Calculated properties

We ran HSE on ludwigite-type Cu₂FeO₅B and found that its theoretical band gap is 3.16 eV. We ran r2SCAN+rVV10 on IrPbRbBr₆ in P3̄1c and found that its average Bader volume of Rb is 29.1 Å³, its average Bader volume of Pb is 26.6 Å³, its average Bader volume of Ir is 16.5 Å³ and its average Bader volume of Br is 39.0 Å³. When Co₃Bi₃O₁₁ in Pn3̄ is calculated with r²SCAN, the formation energy per atom is -1.18 eV/atom. When AlInLi₂S₄ in I4̄ is calculated with vdW-DF2, the atomic volume is 22.8 A^3/atom. We ran r²SCAN on SnGa₃In₃ in P6₃/m and found that its absorption cross section per unit volume of a small sphere in water from 400 to 700 nm is 2.8 μm²/μm³ and its absorption cross section per unit volume of a small sphere in water from 700 to 1350 nm is 0.80 μm²/μm³. We ran optB88-vdW on Al₅CuRh₂ in Pm and found that its electronic density of states near the Fermi level (within about 0.2 eV) is 0.273 states/eV per atom. When CrZnLa₂O₆ in P1̄ is calculated with r2SCAN+U, the effective hole mass 23° away from the [101̄] direction is 4.1 m_e, the hole mass mh at 21° off the b-axis is 5.5 m_e and the effective hole mass 2° away from the [11̄1] direction is 12 m_e. When InRh₂Hf₂ in P4/mbm is calculated with PET-MAD-S 1.6 (machine-learned potential), the formation energy per atom is -0.78 eV/atom. When AgSbH6 in P4/mmm (P4/mmm order with 67% unlike pairs) is calculated with PET-OMat-S (machine-learned potential), the atomic volume is 13.2 A^3/atom. When Ni2Ga2Al in P-3m1 is calculated with r²SCAN, the atomic volume is 13.5 A^3/atom. When Ba on AlGaSb2(001) is calculated with r2SCAN with HSE06 band edges (remark: this method failed a lab check: a barrier's change between two contacts on one III–V crystal; this method failed a lab check: a barrier's change between two nitrides or other such compounds on Si or Ge), the n-type Schottky barrier height is 0.13 eV and the p-type Schottky barrier height is 0.71 eV. When MnFe4Ga in P-1 is calculated with PBEsol+DMFT at 600 K with a fixed double counting, paramagnetic, the DMFT gap in the paramagnetic phase is 0.0 eV, the largest equal-time local moment along one axis in DMFT is 3.32 μ_B and the largest PM-state long-lived site magnetic moment along one axis calculated with DMFT is 3.00 μ_B. When AuScF₆ in R3̄ is calculated with HSE (remark: doubtful: the result may have an error that comes from the set-up or the analysis), the lowest zone-centre optic mode frequency (negative when imaginary) is -2489 1/cm. When pyrite-type platinum pernitride (-1.5% (111) biaxial strain, out-of-plane dimension fixed) is calculated with r2SCAN+rVV10, the CBM effective mass is 0.66 m_e. When the RhSb/SiGe (001) contact is calculated with r2SCAN with HSE06 band edges (remark: this method failed its lab check), the n-type Schottky barrier height is 0.73 eV and the p-type Schottky barrier height is 0.30 eV. When CaFeP4O12 in C2/c is calculated with HSE, the theoretical band gap is 4.46 eV.